- C20H34N4O8 (space group P-1): r2SCAN+rVV10 mean net atomic charge of C from Bader analysis 0.38 e, mean net atomic charge of H from Bader analysis 0.22 e, mean net atomic charge of O from Bader analysis -1.28 e, mean net atomic charge of N from Bader analysis -1.25 e
- InGa3Al (space group C2/m): DFT-r2SCAN Al quadrupolar coupling constant CQ (absolute value) 4.06 MHz, frequency of the uppermost Al NQR line 1.20 MHz
- CoTa2O6 (space group P42/mnm), at 300 kelvin: r2SCAN+U frequency ω at which the normalized cumulative κL reaches 50% 72 1/cm, frequency ω at which the normalized cumulative κL reaches 90% 252 1/cm
- Ag3ZnSn (space group P21/m): DFT-r2SCAN interband ε2 at 3 eV 8.7, interband ε2 at 5 eV 3.8
- Ca3Al2As4 (space group C2/c): r2SCAN shifted to the HSE06 gap computed onset–gap separation (E_onset − E_gap) 0.67 eV, direct absorption onset at α = 10 μm⁻¹ 2.74 eV, α at 589 nm (direct transitions only) 0.30 per μm, ideal solar cell efficiency for a 0.5 μm thick absorber with direct absorption only 12.7 %
- vivianite (Fe3(PO4)2·8H2O): r2SCAN+U+rVV10 d(log moment)/d(log volume) 0.01, bulk modulus 46.3 GPa
- Ti4CN3 (space group Pmmm), lattice parameters set to Zr4CN3 values: DFT-HSE06 computed band-gap energy 0.00 eV
- ZnAl2VO6 (space group C2/c): r2SCAN+U energy above the hull (EAH) 104 meV per atom, calculated density 4.07 g/cc
- La2MgGeN (space group P4/mmm): DFT-r2SCAN dNN(Mg–N) 2.15 Å, dNN(La–N) 2.55 Å, dNN(La–Ge) 3.34 Å
- Cu2HgPbS4 (space group I-42m), +2% biaxial (001) strain at constant perpendicular cell length: PET-OMat-S (machine-learned potential) lowest zone-center optical phonon frequency (negative if imaginary) 47.42 1/cm
- Ba2YFeO5 (space group P21/c): r2SCAN+U dNN(Fe–O) 1.88 Å, dNN(Y–O) 2.18 Å, dNN(Ba–O) 2.63 Å
- C13H10ClNO3S (space group P-1): r2SCAN+rVV10 nitrogen electric field gradient (Vzz) -8.92 ×10²¹ V/m², EFG asymmetry (N) 0.38, N quadrupolar coupling constant CQ (absolute value) 4.41 MHz, frequency of the uppermost N NQR line 3.72 MHz, sulfur electric field gradient (Vzz) 6.10 ×10²¹ V/m², EFG asymmetry (S) 0.24